{"compound": "P-3m1 PtSe2(0001) on P4mm PbTiO3(100)", "method": "r²SCAN+rVV10 with HSE06 band edges", "remark": "this method failed a lab check: a barrier's change between two metals on one substrate", "n-SBH [eV]": 1.79, "p-SBH [eV]": 1.07}
{"compound": "Fddd TiGe2(111) on R-3 CaMgC2O6(21-34)", "method": "r²SCAN+rVV10 with HSE06 band edges", "remark": "this method failed a lab check: a barrier's change between two metals on one substrate", "n-SBH [eV]": 3.01, "p-SBH [eV]": 4.18}
{"compound": "La_Ti at the Ti3SiC2(0001)/4H-SiC(0001) interface", "system": "areal density 3.05 × 10¹⁴ cm⁻²", "method": "HSE", "remark": "the cell has a built-in field; a lone dopant may differ; an idealized interface; the same calculation in r2SCAN failed its lab check on Si and Ge", "ΦBn [eV]": 1.70, "hole Schottky barrier height [eV]": 1.43}
{"compound": "Tl on β-Ga2O3(001)", "method": "r²SCAN with HSE06 band edges", "remark": "this method failed its lab check", "n-SBH [eV]": 0.78, "p-SBH [eV]": 3.40}
{"compound": "AuGa/3C-SiC (110)", "method": "r²SCAN with HSE06 band edges", "remark": "this method failed its lab check", "n-SBH [eV]": 0.62, "p-SBH [eV]": 1.61}
{"compound": "Cmcm V2B3 (010)/P6_3/mmc WSe2 (0001) interface", "method": "r²SCAN+rVV10 with HSE06 band edges", "remark": "this method failed a lab check: a barrier's change between two metals on one substrate", "n-SBH [eV]": 0.449, "p-SBH [eV]": 0.967}
{"compound": "C49-TiSi2 on Si(110)", "method": "r²SCAN with HSE06 band edges", "remark": "this method failed a lab check: a barrier's change on adding atoms", "n-SBH [eV]": 0.428, "p-SBH [eV]": 0.691}
{"compound": "Fm-3m Pt(110) on P4mm BaTiO3(110), fit 2", "method": "r²SCAN+rVV10 with HSE06 band edges", "remark": "this method failed a lab check: a barrier's change between two metals on one substrate", "n-SBH [eV]": 0.732, "p-SBH [eV]": 2.55}
{"compound": "Pt2Si/ZnO (0001)", "method": "r²SCAN with HSE06 band edges", "remark": "this method failed its lab check", "n-SBH [eV]": -0.56, "p-SBH [eV]": 3.06}
{"compound": "R-3c LaCuO3(11-20) on F-43m ZnS(110)", "method": "r²SCAN+rVV10 with HSE06 band edges", "remark": "this method failed a lab check: a barrier's change between two metals on one substrate", "n-SBH [eV]": 2.95, "p-SBH [eV]": 0.451}
{"compound": "VPt/O-terminated diamond (110)", "method": "r²SCAN with HSE06 band edges", "remark": "this method failed its lab check", "n-SBH [eV]": 2.65, "p-SBH [eV]": 2.65}
{"compound": "1L WSSe (Se side down) supported on Ni (100)", "method": "r²SCAN+rVV10 with HSE06 band edges", "remark": "this method failed a lab check: a barrier's change between two contacts, against spectra", "n-SBH [eV]": 0.992, "p-SBH [eV]": 0.938}
{"compound": "Pm-3m LaSn3(100) on I4/mmm Ba3In2O6(001)", "method": "r²SCAN+rVV10 with HSE06 band edges", "remark": "this method failed a lab check: a barrier's change between two metals on one substrate", "n-SBH [eV]": -0.242, "p-SBH [eV]": 2.36}
{"compound": "P42/mnm V8N(100) on P-3m1 SrMg2N2(10-11)", "method": "r²SCAN+rVV10 with HSE06 band edges", "remark": "this method failed a lab check: a barrier's change between two metals on one substrate", "n-SBH [eV]": 0.11, "p-SBH [eV]": 2.83}
{"compound": "Fd-3m Bi2Ir2O7(110) on Pm-3m RbAu(110)", "method": "r²SCAN+rVV10 with HSE06 band edges", "remark": "this method failed a lab check: a barrier's change between two metals on one substrate", "n-SBH [eV]": -0.29, "p-SBH [eV]": 0.47}
{"compound": "P-3m1 Ti2O (10-10)/Cmce FeSi2 (201) interface", "method": "r²SCAN+rVV10 with HSE06 band edges", "remark": "this method failed a lab check: a barrier's change between two metals on one substrate", "n-SBH [eV]": 1.09, "p-SBH [eV]": 0.53}
{"compound": "P4/mmm MnPt (001)/Fm-3m MgO (100) interface", "method": "r²SCAN+rVV10 with HSE06 band edges", "remark": "this method failed a lab check: a barrier's change between two metals on one substrate", "n-SBH [eV]": 1.51, "p-SBH [eV]": 5.19}
{"compound": "Fm-3m Ag (110)/Ima2 Sr2In2O5 (100) interface, lattice match 2", "method": "r²SCAN+rVV10 with HSE06 band edges", "remark": "this method failed a lab check: a barrier's change between two metals on one substrate", "n-SBH [eV]": 0.905, "p-SBH [eV]": 1.39}
{"compound": "Pnma ZrPtGe (001)/P6_3/mmc WSe2 (0001) interface", "method": "r²SCAN+rVV10 with HSE06 band edges", "remark": "this method failed a lab check: a barrier's change between two metals on one substrate", "n-SBH [eV]": 0.45, "p-SBH [eV]": 0.96}
{"compound": "PtBi/6H-SiC (0001)", "method": "r²SCAN with HSE06 band edges", "remark": "this method failed its lab check", "n-SBH [eV]": 1.38, "p-SBH [eV]": 1.53}
{"compound": "Im-3m Ta(110) on P212121 Ag2SiO3(010)", "method": "r²SCAN+rVV10 with HSE06 band edges", "remark": "this method failed a lab check: a barrier's change between two metals on one substrate", "n-SBH [eV]": -0.09, "p-SBH [eV]": 2.11}
{"compound": "film of Pd (001) on rock salt-structured MgO (110)", "method": "r²SCAN+rVV10 with HSE06 band edges", "n-SBH [eV]": 3.62}
{"compound": "R-3m Y2C (0001)/P4_2/mnm ZnF2 (100) interface", "method": "r²SCAN+rVV10 with HSE06 band edges", "remark": "this method failed a lab check: a barrier's change between two metals on one substrate", "n-SBH [eV]": 0.24, "p-SBH [eV]": 5.92}
{"compound": "Cmcm V2B3 (010)/P2_1/c Ag2SiS3 (001) interface", "method": "r²SCAN+rVV10 with HSE06 band edges", "remark": "this method failed a lab check: a barrier's change between two metals on one substrate", "n-SBH [eV]": 1.24, "p-SBH [eV]": 1.27}
{"compound": "Fd-3m LiZn (100)/P6_3/mmc LiNbO2 (0001) interface", "method": "r²SCAN+rVV10 with HSE06 band edges", "remark": "this method failed a lab check: a barrier's change between two metals on one substrate", "n-SBH [eV]": 1.02, "p-SBH [eV]": 1.34}
{"compound": "Cu2Sb/ZnO (0001)", "method": "r²SCAN with HSE06 band edges", "remark": "this method failed its lab check", "n-SBH [eV]": -0.49, "p-SBH [eV]": 2.99}
{"compound": "YAu on H-terminated diamond(111)", "method": "r²SCAN with HSE06 band edges", "remark": "this method failed its lab check", "n-SBH [eV]": 3.96, "p-SBH [eV]": 1.34}
{"compound": "Pa-3 CuS2 (100)/Pm-3m BaZrO3 (100) interface", "method": "r²SCAN+rVV10 with HSE06 band edges", "remark": "this method failed a lab check: a barrier's change between two metals on one substrate", "n-SBH [eV]": 3.56, "p-SBH [eV]": 1.12}
{"compound": "1L GaTe supported on HfSiS", "method": "r²SCAN+rVV10 with HSE06 band edges", "remark": "this method failed a lab check: a barrier's change between two contacts, against spectra", "n-SBH [eV]": 1.108, "p-SBH [eV]": 1.014}
{"compound": "YPd3/InGaP2 (001)", "method": "r²SCAN with HSE06 band edges", "remark": "this method failed its lab check", "n-SBH [eV]": 1.02, "p-SBH [eV]": 0.71}
{"compound": "Im-3m Na (110)/Pnma BaSi2O5 (100) interface", "method": "r²SCAN+rVV10 with HSE06 band edges", "remark": "this method failed a lab check: a barrier's change between two metals on one substrate", "n-SBH [eV]": 1.28, "p-SBH [eV]": 5.40}
{"compound": "P4/mmm FePt (001)/F-43m AlAs (110) interface", "method": "r²SCAN+rVV10 with HSE06 band edges", "remark": "this method failed a lab check: a barrier's change between two metals on one substrate", "n-SBH [eV]": 0.791, "p-SBH [eV]": 1.19}